| crystal | symmetry | theory | remark | result |
|---|---|---|---|---|
| Ba2NiSn6 | P-3m1 | r2SCAN | - | magnetic moment per formula unit 0.00 μB |
| FeCoB2 | Pmn21, orthorhombic | PBE | - | magnetic moment per formula unit 1.13 μB |
| VSnS4 | Imma, orthorhombic | PBE | another spin order may be lower | M_tot 0.98 μB per formula unit |
| Ca2InMoO6 | C2/m, monoclinic | r2SCAN+U | - | total magnetic moment 0.00 μB per formula unit |
| gadolinium oxyorthosilicate | C2/c, monoclinic | r2SCAN | - | magnetic moment 0.00 μB per formula unit |
| LaRh3Ge2 | P6/mmm, hexagonal | r2SCAN+rVV10 | - | M_tot 0.00 μB per formula unit |
| ZrTi | P-6m2, hexagonal | r2SCAN | - | net magnetic moment 0.07 μB per formula unit |
| ThFeAl | C2/m | r2SCAN | the magnetic order is undecided | magnetic moment per formula unit 0.00 μB |
| Fe4CoPd3 | P4/mmm, tetragonal | PBEsol | another spin order may be lower | magnetic moment per formula unit 14.13 μB |
| Cs2MoF5 | P4/mmm, tetragonal | CAM-B3LYP | - | total spin moment 0.00 μB/formula unit |
| SrTiO3 | P63/mmc | r2SCAN+U+rVV10 | - | total spin moment per formula unit 0.00 μB |
| USc2RhC4 | Immm, orthorhombic | r2SCAN | - | M_tot 0.00 μB per formula unit |
| V4Au2C3 | C2/m, monoclinic | r2SCAN | - | magnetic moment per formula unit 0.00 μB |
| CsCrSe2 | R3m, rhombohedral | r2SCANh | another spin order may be lower | magnetic moment 3.0 μB per formula unit |
| CrTi5HfN7 | R3m, rhombohedral | BEEF-vdW | another spin order may be lower | net magnetic moment 2.13 μB/formula unit |
| Zr4Sn4Fe2CoNi | P4, tetragonal | PBEsol | another spin order may be lower | M_tot 1.79 μB per formula unit |